First-principles data

r2SCAN+rVV10 predicts that ErSCl (Pmmn) (evaluated at temperature T = 600 K) has a size of cubic forces relative to harmonic forces in per cent for classical thermal motion of 27, a four-phonon share of heat-carrying phonon scattering in per cent of 28 and a Wigner coherence term as a percentage of total κL of 5.